formula; symmetry; theory; result
BaTiAs₂O₈; P-3; PBEsol; cell volume V (12 atoms) 172.7 Å³
Rb₂NpPuO₆; Fm-3m; r²SCAN; cell volume V (Z = 4) 642.8 Å³
δ-titanium hydride; Fm-3m; PBE; cell volume V (12 atoms) 86.52 Å³
Li3SbSe4; Pmn21; r2SCAN+rVV10; cell volume V (16 atoms) 400.6 Å³
Na₃VCl₆; P2₁/c; r2SCAN+rVV10; cell volume V (Z = 2) 437.8 Å³
Co₄Ag₃Pd; R-3m; MACE-MPA-0 (machine-learned potential); "cell volume V (hexagonal axes) 343.3 Å³; number of formula units Z 3"
PtNiCoAl₃; P4mm; LDA; "cell volume V 72.95 Å³; number of atoms in the cell 6"
Ti₃AlO₆; R3; SevenNet-0 (machine-learned potential); "cell volume V (hexagonal axes) 305.2 Å³; number of formula units Z 3"